Calculated properties

SrRhGe in P4/nmm / r2SCAN+rVV10 / states at the Fermi level per eV per atom of its element (Sr 4d) 0.57 / states at the Fermi level per eV per atom of its element (Rh 4d) 0.30 / states at the Fermi level per eV per atom of its element (Ge 4s) 0.049 / states at the Fermi level per eV per atom of its element (Ge 4p) 0.26
R3m GeTe(11-20) on I-42m Cu2CdGeTe4(110) / r2SCAN+rVV10 with HSE06 band edges / valence offset (film less substrate) 0.455 eV / conduction offset (film less substrate) 0.635 eV
rhombohedral aluminum carbide, native Al interstitial / DD-RSH-CAM (remark: further charges may be stable) / transition level above valence band (+3/+2) 1.12 eV / transition level below conduction band (+3/+2) 1.19 eV / transition level above valence band (+2/+1) 1.59 eV / transition level below conduction band (+2/+1) 0.72 eV / transition level above valence band (+1/0) 2.30 eV / transition level below conduction band (+1/0) 0.02 eV
2D heterostructure LaOCl/MoSi2N4 / r2SCAN+rVV10 / binding energy 14.8 meV/Å² / spacing 3.25 Å / interface dipole 0.0124 eV